DFT results

LiB3N (P-3m1), (0001) surface
functional: r2SCAN
E_vac − E_VBM: 2.67 eV

(100)-oriented TiYNaO4 surface (Pbcm, no. 57), Na-terminated, with O beneath, from the bulk band edges
functional: HSE06
E_vac − E_VBM: 5.76 eV